First-principles data

We ran PBEsol on Rb₄HCl₃ (P4/mmm, #123) and found that its cell volume V (8 atoms) is 267.5 Å³.
We ran r²SCAN on ScPt6Cu (P4/mmm) and found that its cell volume V (8 atoms) is 120.8 Å³.
We ran optB88-vdW on ScNbPTe₂ (R3m, #160) and found that its cell volume V (hexagonal axes, Z = 3) is 359.7 Å³.
When Ba₂MgAu (P3m1, #156) is calculated with PBEsol, the cell volume V is 165.1 Å³ and the number of formula units Z is 1.
When ScNbAs₂ (I4₁/amd, #141) is calculated with r²SCAN, the cell volume V (Z = 4) is 304.3 Å³.
We ran r²SCAN on Ca₂CuAlSi₂ (P6̄m2, #187) and found that its cell volume V is 130.1 Å³, its number of formula units Z is 1 and its volume per atom is 21.68 Å³.
When Ba2ZrNbO6 (P4/mmm) is calculated with PBEsol, the cell volume V is 140.6 Å³, the number of formula units Z is 1 and the volume per atom is 14.06 Å³.
We ran PBE on zinc-blende AlP (F4̄3m, #216) and found that its cell volume V (Z = 4) is 166.9 Å³.